First-principles data

At the r2SCAN level, HfMoSi (space group F-43m) shows a unit cell volume of 230.2 Å³ and a number of atoms in the cell of 12.

At the r²SCAN+D4+SOC level, Cu₃PSSe₃ (space group Cm) shows a unit cell volume of 308.8 Å³ and a number of formula units Z of 2.

According to MACE-MPA-0 (machine-learned potential), the Co-Ag-Cu-In compound Co₃AgCuIn (space group P3m1) has a unit cell volume (Z = 1) of 83.42 Å³.

According to r2SCAN, Al₄In₃AsSb₆ (space group R3m) has a unit cell volume (hexagonal axes, Z = 3) of 1300 Å³ and a volume per atom of 30.96 Å³.

At the PET-OMAD-S (machine-learned potential) level, NaCl-type YSe shows a unit cell volume of 184.2 Å³ and a number of formula units Z of 4.

According to SevenNet-l3i5 (machine-learned potential), NbZrPbBaO₆ (space group F4̄3m) has a unit cell volume (Z = 4) of 586.3 Å³ and a volume per atom of 14.66 Å³.

According to PBEsol, the Ca-La compound CaLa (space group P6̄m2) has a unit cell volume of 73.54 Å³ and a number of atoms in the cell of 2.

At the r2SCAN level, monoclinic WMgO₄ shows a unit cell volume (12 atoms) of 131.2 Å³.